Calculated properties

When SrIr2Si2 in I4/mmm is calculated with r²SCAN+rVV10, the V/N is 18 Å³/atom.